[r²SCAN] BaNb₃VO₆ (Pmmm, no. 47): density = 6.75 g/cm^3, cohesive energy = 6.57 eV per atom, DOS(EF) = 0.213 per eV per atom
[r²SCAN+rVV10] Nb₂Sn₃Se₁₀ (C2/m, no. 12): density = 5.744 g/cm^3, mean nearest-neighbor separation = 2.603 Å, unit-cell parameter a = 33.89 Å, length of lattice vector b = 3.721 Å, cell parameter along the c axis = 6.105 Å, β (conventional cell) = 90.14 deg